Computed values

Compound  Case  Theory  Remark  Result
amorphous O-Hf-Si (16.7 at.% Hf and 16.7 at.% Si, balance O)  S replacing O  HSE06  this method missed its lab check; a learned potential made the glass; only 3 of 6 sites gave a value  standard deviation over sites of the vertical level above valence band (charge +2 to +1) 0.06 eV
amorphous O-Si (33.3 at.% Si, balance O)  Br replacing O  HSE06  this method missed its lab check; a learned potential made the glass; HSE06 spreads holes too much in silica; only 2 of 6 sites gave a value  standard deviation over sites of the vertical level above valence band (charge -1 to 0) 0.17 eV
amorphous O-La (40 at.% La, balance O)  Tl replacing La  HSE06  this method missed its lab check; a learned potential made the glass  standard deviation over sites of the vertical level above valence band (charge +1 to 0) 0.51 eV; standard deviation over sites of the vertical level above valence band (charge 0 to -1) 0.21 eV; standard deviation over sites of the vertical level above valence band (charge -1 to 0) 0.27 eV; standard deviation over sites of the vertical level above valence band (charge -1 to -2) 0.32 eV; standard deviation over sites of the vertical level above valence band (charge -2 to -1) 0.22 eV
amorphous O-Al-Mg (28.6 at.% Al and 14.3 at.% Mg, balance O)  W replacing Al  HSE06  this method missed its lab check; a learned potential made the glass; often inside a band  standard deviation over sites of the vertical level above valence band (charge +1 to 0) 0.21 eV
amorphous O-Al (40 at.% Al, balance O)  Li replacing Al  HSE06  this method missed its lab check; a learned potential made the glass; only 3 of 6 sites gave a value  standard deviation over sites of the vertical level above valence band (charge -2 to -1) 0.41 eV
amorphous O-Ta (28.6 at.% Ta, balance O)  Fe in an interstitial position  HSE06  this method missed its lab check; a learned potential made the glass; only 3 of 6 sites gave a value  standard deviation over sites of the vertical level above valence band (charge +4 to +3) 0.16 eV; standard deviation over sites of the vertical level above valence band (charge 0 to +1) 0.46 eV
amorphous O-Hf-Si-N (18.2 at.% Hf, 18.2 at.% Si and 18.2 at.% N, balance O)  C replacing O  HSE06  this method missed its lab check in oxides; a learned potential made the glass  standard deviation over sites of the vertical level above valence band (charge +2 to +1) 0.41 eV; standard deviation over sites of the vertical level above valence band (charge +1 to +2) 0.39 eV; standard deviation over sites of the vertical level above valence band (charge +1 to 0) 0.34 eV; standard deviation over sites of the vertical level above valence band (charge 0 to +1) 0.50 eV; standard deviation over sites of the vertical level above valence band (charge -1 to 0) 0.17 eV; standard deviation over sites of the vertical level above valence band (charge -1 to -2) 0.31 eV
amorphous HfO2  interstitial F  HSE06  this method missed its lab check; a learned potential made the glass  standard deviation over sites of the vertical level above valence band (charge 0 to -1) 0.21 eV